First-principles data

r2SCAN+rVV10 shifted to the HSE06 gap run on K2NdPmS4 in P2/m finished: refractive index n for 589 nm light polarised normal to (001) = 2.18, refractive index n along [010] at λ = 589 nm = 2.34, n (E ∥ a, λ = 589 nm) = 2.34
r2SCAN+U shifted to the HSE06 gap run on CsCrSnF6 in Cm finished: n at 589 nm along the indicatrix axis 11° from the crystallographic c axis = 1.58, refractive index n along [010] at λ = 589 nm = 1.61, index of refraction at 11° to the a-axis for a wavelength of 589 nm = 1.63
r2SCAN shifted to the HSE06 gap run on Yb2HfH8 in Imm2 finished: n (E ∥ a, λ = 589 nm) = 4.19, refractive index n along [010] at λ = 589 nm = 3.87, n (E ∥ c, λ = 589 nm) = 3.91
r2SCAN shifted to the HSE06 gap run on K2Na2Sb2F10·3H2O in Cmcm finished: n (E ∥ a, λ = 589 nm) = 1.55, refractive index n along [010] at λ = 589 nm = 1.55, n (E ∥ c, λ = 589 nm) = 1.51